Simulation summary

HgAg<sub>26</sub>F<sub>27</sub> (Fm-3m) | r²SCAN | total magnetic moment 0.00 μB/formula unit
NaPN<sub>2</sub> (Pna2<sub>1</sub>) | r²SCAN | magnetic moment per formula unit 0.00 μB
GeSiSe<sub>4</sub> (P2<sub>1</sub>) | r2SCAN+rVV10 | magnetic moment 0.00 μB/formula unit
Bi<sub>2</sub>Cs<sub>3</sub>Cl<sub>6</sub>F<sub>3</sub> (P-3m1) | r2SCAN+rVV10 | total magnetic moment per formula unit 0.00 μB
SnRh<sub>2</sub>Np<sub>2</sub> (P4/mbm) | r²SCAN (remark: other calculations of this phase find no net moment) | magnetic moment 7.07 μB per formula unit
Pt<sub>2</sub>CoCr (P4/mmm) | r2SCAN+SOC | magnetic moment 5.30 μB/formula unit
Ga<sub>4</sub>Co<sub>4</sub>RhIr<sub>3</sub>Hf<sub>4</sub> (P-43m) | PBEsol (remark: another spin order may be lower) | net moment per formula unit 3.75 μB
Ga<sub>2</sub>Ta<sub>5</sub>C<sub>3</sub> (R-3m) | r²SCAN | magnetic moment per formula unit 0.00 μB
MoSBr (F-43m) | r²SCAN | total magnetic moment 0.00 μB per formula unit
Ir<sub>2</sub>V (I4<sub>1</sub>/amd) | r²SCAN | magnetic moment 0.42 μB/formula unit
CrSBr (Pmmn) | MS2 | magnetic moment 3.0 μB per formula unit
Al<sub>2</sub>CoIr (P4/mmm) | r²SCAN | total moment μ<sub>tot</sub> 0.39 μB per formula unit